crystal	symmetry	functional	result
W4Mo3Cr	P4/mmm	DFT-r2SCAN	resistivity times mean free path along worst axis 10.4 ×10⁻¹⁶ Ω m²; spin polarisation of current -13 %
Al<sub>9</sub>Pd<sub>2</sub>La	I4<sub>1</sub>/amd, No. 141	DFT-r2SCAN	resistivity times mean free path along worst axis 24.9 ×10⁻¹⁶ Ω m²
Y6Ag3Al	P21/m	DFT-r2SCAN	resistivity times mean free path along worst axis 48.0 ×10⁻¹⁶ Ω m²
Nb5S4	I4/m	DFT-r2SCAN	resistivity times mean free path along worst axis 28.5 ×10⁻¹⁶ Ω m²